Zn6IrCa2 (space group P-3m1, no. 164)
functional: r²SCAN
lightness in the CIE L*a*b* color space: 84
CIELAB red-green coordinate a*: 0.00
colour coordinate b*: 4
C*: 4

ordered In1.5Ga0.5O3 (space group R-3, no. 148), mobile electrons
functional: HSE06+SOC
maximum power factor per unit relaxation time (PF/τ) at 300 K: 2.0 ×10¹⁰ W/(m K² s)
maximum power factor per unit relaxation time (PF/τ) at 600 K: 5.5 ×10¹⁰ W/(m K² s)
maximum power factor per unit relaxation time (PF/τ) at 900 K: 9.9 ×10¹⁰ W/(m K² s)

AlGa2Pt (space group Cmcm, no. 63)
functional: r²SCAN
interband ε2 at 3 eV: 20
interband ε2 at 5 eV: 8.0

ordered AgGeSbSe2.5S0.5 (space group Pc, no. 7)
functional: MPB, on r2SCAN with the gap of HSE06
minimum center-to-center spacing of two waveguides at a wavelength of 1550 nm: 865 nm

Zn2AgBa2 (space group C2/m, no. 12)
functional: r²SCAN
B0: 26 GPa

ZnCuRh2 (space group Cm, no. 8)
functional: r²SCAN
worst-axis resistivity scaling figure of merit ρ0 × λ: 12.9 ×10⁻¹⁶ Ω m²

Pb2MgWO6 (lead magnesium tungstate) (space group Fm-3m, no. 225), mobile electrons
functional: r2SCAN+SOC
maximum PF/τ at 300 K with a Seebeck coefficient of at least 100 μV/K in magnitude: 16 ×10¹⁰ W/(m K² s)

Sc2TeO6 (space group P321)
functional: DD-RSH-CAM with spin-orbit coupling
computed band gap: 6.62 eV

PuCs2O3 (space group Cmc21, no. 36)
functional: r2SCAN+U
E_hull: 0.0 meV per atom
theoretical density: 6.45 g/cm^3

CsTeF5 (cesium pentafluorotellurate(IV)) (space group Pnma, no. 62), mobile electrons
functional: HSE06+SOC
thermopower at 900 K for a doping level of 1e+18 cm⁻³: -644 μV/K
thermopower at 900 K for a doping level of 1e+19 cm⁻³: -446 μV/K
thermopower at 900 K for a doping level of 1e+20 cm⁻³: -253 μV/K
thermopower at 900 K for a doping level of 1e+21 cm⁻³: -82 μV/K

V8Hf3RaO24 (space group P-1, no. 2)
functional: HSE06
enthalpy of formation: -2.83 eV per atom

Mg2Hf5O12 (space group P1)
functional: r²SCAN
enthalpy of formation: -3.59 eV per atom